| crystal | space group | theory | root-mean-square Fermi velocity [10⁵ m/s] | plasma frequency along a [eV] | plasma frequency along b [eV] | plasma frequency along c [eV] |
|---|---|---|---|---|---|---|
| Zr5Si2Bi | I4/mcm | r2SCAN | 2.39 | 2.30 | 2.30 | 2.64 |